crystal & symmetry & functional & result \\
\hline
HgNa$_{2}$Pb & Cmcm, No. 63 & r2SCAN meta-GGA & N_5d(E$_{F}$) of Hg in states/(eV·Hg atom) 0.006; N_6s(E$_{F}$) of Pb in states/(eV·Pb atom) 0.018; N_6p(E$_{F}$) of Pb in states/(eV·Pb atom) 0.53 \\
MgO$_{6}$RhTe & P-31c, No. 163 & r2SCAN meta-GGA & N_4d(E$_{F}$) of Rh in states/(eV·Rh atom) 1.52; N_5s(E$_{F}$) of Te in states/(eV·Te atom) 0.015; N_5p(E$_{F}$) of Te in states/(eV·Te atom) 0.023; N_2p(E$_{F}$) of O in states/(eV·O atom) 0.24 \\
La6Rh3Zn & P21/m & r2SCAN meta-GGA & N_5d(E$_{F}$) of La in states/(eV·La atom) 0.89; N_4f(E$_{F}$) of La in states/(eV·La atom) 0.086; N_4d(E$_{F}$) of Rh in states/(eV·Rh atom) 0.15; N_3d(E$_{F}$) of Zn in states/(eV·Zn atom) 0.009 \\
Mg10Ag3Au3 & P-62m & r2SCAN meta-GGA & N_4d(E$_{F}$) of Ag in states/(eV·Ag atom) 0.019; N_5d(E$_{F}$) of Au in states/(eV·Au atom) 0.030 \\
NbPdRh$_{2}$ & P4/mmm, No. 123 & r2SCAN meta-GGA & N_4d(E$_{F}$) of Nb in states/(eV·Nb atom) 0.27; N_4d(E$_{F}$) of Rh in states/(eV·Rh atom) 1.10; N_4d(E$_{F}$) of Pd in states/(eV·Pd atom) 0.72 \\
LaFe6Ga6 & Immm & r2SCAN meta-GGA & N_5d(E$_{F}$) of La in states/(eV·La atom) 0.52; N_4f(E$_{F}$) of La in states/(eV·La atom) 0.071; N_3d(E$_{F}$) of Fe in states/(eV·Fe atom) 0.80; N_4s(E$_{F}$) of Ga in states/(eV·Ga atom) 0.032; N_4p(E$_{F}$) of Ga in states/(eV·Ga atom) 0.32 \\
Ba2Rh3Ir2B4 & Fmmm & r2SCAN meta-GGA & N_5d(E$_{F}$) of Ba in states/(eV·Ba atom) 0.23; N_4d(E$_{F}$) of Rh in states/(eV·Rh atom) 0.46; N_5d(E$_{F}$) of Ir in states/(eV·Ir atom) 0.29; N_2p(E$_{F}$) of B in states/(eV·B atom) 0.38 \\
Ni$_{4}$YZn & F-43m, No. 216 & r2SCAN meta-GGA & N_4d(E$_{F}$) of Y in states/(eV·Y atom) 0.18; N_3d(E$_{F}$) of Ni in states/(eV·Ni atom) 0.76; N_3d(E$_{F}$) of Zn in states/(eV·Zn atom) 0.004 \\
Ca3Rh9Sn3Si2 & P-62m & r2SCAN meta-GGA & N_3d(E$_{F}$) of Ca in states/(eV·Ca atom) 0.12; N_4d(E$_{F}$) of Rh in states/(eV·Rh atom) 0.46; N_5s(E$_{F}$) of Sn in states/(eV·Sn atom) 0.015; N_5p(E$_{F}$) of Sn in states/(eV·Sn atom) 0.24; N_3p(E$_{F}$) of Si in states/(eV·Si atom) 0.12 \\
ZrMoMn & Imma & r2SCAN meta-GGA & N_4d(E$_{F}$) of Zr in states/(eV·Zr atom) 0.62; N_4d(E$_{F}$) of Mo in states/(eV·Mo atom) 0.58; N_3d(E$_{F}$) of Mn in states/(eV·Mn atom) 0.56 \\
Au$_{6}$CuIn & P4/mmm, No. 123 & r2SCAN meta-GGA & N_3d(E$_{F}$) of Cu in states/(eV·Cu atom) 0.079; N_5d(E$_{F}$) of Au in states/(eV·Au atom) 0.11; N_5s(E$_{F}$) of In in states/(eV·In atom) 0.12; N_5p(E$_{F}$) of In in states/(eV·In atom) 0.45 \\
Ag$_{6}$GaMg & P-1, No. 2 & r2SCAN meta-GGA & N_4d(E$_{F}$) of Ag in states/(eV·Ag atom) 0.042; N_4s(E$_{F}$) of Ga in states/(eV·Ga atom) 0.082; N_4p(E$_{F}$) of Ga in states/(eV·Ga atom) 0.57 \\
AlPt$_{12}$Sn$_{3}$ & P4/mmm, No. 123 & r2SCAN meta-GGA & N_5d(E$_{F}$) of Pt in states/(eV·Pt atom) 0.44; N_3p(E$_{F}$) of Al in states/(eV·Al atom) 0.021; N_5s(E$_{F}$) of Sn in states/(eV·Sn atom) 0.00; N_5p(E$_{F}$) of Sn in states/(eV·Sn atom) 0.037 \\
CdHPd$_{3}$ & Pm-3m, No. 221 & r2SCAN meta-GGA & N_4d(E$_{F}$) of Pd in states/(eV·Pd atom) 0.60; N_4d(E$_{F}$) of Cd in states/(eV·Cd atom) 0.019; N_1s(E$_{F}$) of H in states/(eV·H atom) 0.093 \\
CoCuGe & P4/nmm, No. 129 & r2SCAN meta-GGA & N_3d(E$_{F}$) of Co in states/(eV·Co atom) 0.56; N_3d(E$_{F}$) of Cu in states/(eV·Cu atom) 0.093; N_4s(E$_{F}$) of Ge in states/(eV·Ge atom) 0.033; N_4p(E$_{F}$) of Ge in states/(eV·Ge atom) 0.19 \\
Cr$_{5}$Ge$_{2}$Mo & P-4m2, No. 115 & r2SCAN meta-GGA & N_4d(E$_{F}$) of Mo in states/(eV·Mo atom) 0.47; N_3d(E$_{F}$) of Cr in states/(eV·Cr atom) 0.94; N_4s(E$_{F}$) of Ge in states/(eV·Ge atom) 0.009; N_4p(E$_{F}$) of Ge in states/(eV·Ge atom) 0.093 \\
Ta$_{4}$TiW & C2/m, No. 12 & r2SCAN meta-GGA & N_3d(E$_{F}$) of Ti in states/(eV·Ti atom) 1.36; N_5d(E$_{F}$) of Ta in states/(eV·Ta atom) 0.96; N_5d(E$_{F}$) of W in states/(eV·W atom) 0.55 \\
Ga$_{2}$Ta$_{2}$Zr & P4/mbm, No. 127 & r2SCAN meta-GGA & N_4d(E$_{F}$) of Zr in states/(eV·Zr atom) 0.73; N_5d(E$_{F}$) of Ta in states/(eV·Ta atom) 0.77; N_4s(E$_{F}$) of Ga in states/(eV·Ga atom) 0.006; N_4p(E$_{F}$) of Ga in states/(eV·Ga atom) 0.10 \\
Co$_{2}$LaSi$_{4}$ & Pnma, No. 62 & r2SCAN meta-GGA & N_5d(E$_{F}$) of La in states/(eV·La atom) 0.32; N_4f(E$_{F}$) of La in states/(eV·La atom) 0.076; N_3d(E$_{F}$) of Co in states/(eV·Co atom) 0.50; N_3p(E$_{F}$) of Si in states/(eV·Si atom) 0.14 \\
Mg5Pt2Bi2 & Cmce & r2SCAN meta-GGA & N_5d(E$_{F}$) of Pt in states/(eV·Pt atom) 0.13; N_6s(E$_{F}$) of Bi in states/(eV·Bi atom) 0.013; N_6p(E$_{F}$) of Bi in states/(eV·Bi atom) 0.54 \\
V7Mo3Cr2 & I4/mmm & r2SCAN meta-GGA & N_3d(E$_{F}$) of V in states/(eV·V atom) 0.98; N_4d(E$_{F}$) of Mo in states/(eV·Mo atom) 0.43; N_3d(E$_{F}$) of Cr in states/(eV·Cr atom) 0.96 \\
MgAu2Zn3 & Immm & r2SCAN meta-GGA & N_5d(E$_{F}$) of Au in states/(eV·Au atom) 0.049; N_3d(E$_{F}$) of Zn in states/(eV·Zn atom) 0.005 \\
Cl$_{7}$CrCs$_{3}$ & P2$_{1}$/c, No. 14 & r2SCAN+U+rVV10 & N_3d(E$_{F}$) of Cr in states/(eV·Cr atom) 1.36; N_3p(E$_{F}$) of Cl in states/(eV·Cl atom) 0.61 \\
AgAu$_{2}$Hf & Fm-3m, No. 225 & r2SCAN meta-GGA & N_5d(E$_{F}$) of Hf in states/(eV·Hf atom) 1.30; N_4d(E$_{F}$) of Ag in states/(eV·Ag atom) 0.054; N_5d(E$_{F}$) of Au in states/(eV·Au atom) 0.11 \\
S$_{8}$Ta$_{5}$ & P6$_{3}$/mmc, No. 194 & r2SCAN meta-GGA & N_5d(E$_{F}$) of Ta in states/(eV·Ta atom) 0.74; N_3p(E$_{F}$) of S in states/(eV·S atom) 0.077 \\
Al$_{2}$Cu$_{2}$PtRhTi$_{2}$ & P-4m2, No. 115 & r2SCAN meta-GGA & N_3d(E$_{F}$) of Ti in states/(eV·Ti atom) 1.56; N_4d(E$_{F}$) of Rh in states/(eV·Rh atom) 0.39; N_5d(E$_{F}$) of Pt in states/(eV·Pt atom) 0.21; N_3d(E$_{F}$) of Cu in states/(eV·Cu atom) 0.31; N_3p(E$_{F}$) of Al in states/(eV·Al atom) 0.40 \\
NiCu4Au & C2/m & r2SCAN meta-GGA & N_3d(E$_{F}$) of Ni in states/(eV·Ni atom) 0.74; N_3d(E$_{F}$) of Cu in states/(eV·Cu atom) 0.13; N_5d(E$_{F}$) of Au in states/(eV·Au atom) 0.097 \\
LaPPt$_{3}$ & I4mm, No. 107 & r2SCAN meta-GGA & N_5d(E$_{F}$) of La in states/(eV·La atom) 0.37; N_4f(E$_{F}$) of La in states/(eV·La atom) 0.072; N_5d(E$_{F}$) of Pt in states/(eV·Pt atom) 0.34; N_3p(E$_{F}$) of P in states/(eV·P atom) 0.40 \\
B$_{4}$HoMn & Pbam, No. 55 & r2SCAN meta-GGA & N_5d(E$_{F}$) of Ho in states/(eV·Ho atom) 0.25; N_3d(E$_{F}$) of Mn in states/(eV·Mn atom) 0.92; N_2p(E$_{F}$) of B in states/(eV·B atom) 0.13 \\
Al$_{9}$Pd$_{2}$Sc$_{3}$ & Immm, No. 71 & r2SCAN meta-GGA & N_3d(E$_{F}$) of Sc in states/(eV·Sc atom) 0.92; N_4d(E$_{F}$) of Pd in states/(eV·Pd atom) 0.25; N_3p(E$_{F}$) of Al in states/(eV·Al atom) 0.17 \\
AlPd$_{5}$Ta & P4/mmm, No. 123 & r2SCAN meta-GGA & N_5d(E$_{F}$) of Ta in states/(eV·Ta atom) 1.25; N_4d(E$_{F}$) of Pd in states/(eV·Pd atom) 0.097; N_3p(E$_{F}$) of Al in states/(eV·Al atom) 0.16 \\
AuIn$_{2}$La$_{2}$ & C2/m, No. 12 & r2SCAN meta-GGA & N_5d(E$_{F}$) of La in states/(eV·La atom) 0.87; N_4f(E$_{F}$) of La in states/(eV·La atom) 0.10; N_5d(E$_{F}$) of Au in states/(eV·Au atom) 0.087; N_5s(E$_{F}$) of In in states/(eV·In atom) 0.023; N_5p(E$_{F}$) of In in states/(eV·In atom) 0.65 \\